## Ti0.6342Nb0.3658 (Im-3m, bcc, beta-annealed and quenched)
Measured results
Sommerfeld coefficient: 10.41 mJ/(mol K²)

## CeCu2Si2 (sample 2)
Measured results
Sommerfeld coefficient: 1130 mJ/(mol K²)

## Cs
Measured results
Sommerfeld coefficient: 3.19 mJ/(mol K²)

## In (derived from superconducting critical field curve)
Measured results
Sommerfeld coefficient: 1.8 mJ/(mol K²)